Computed values

- PbGe14Si (P3m1, #156): GFN1-xTB (tight binding) cell volume V (16 atoms) 401.4 Å³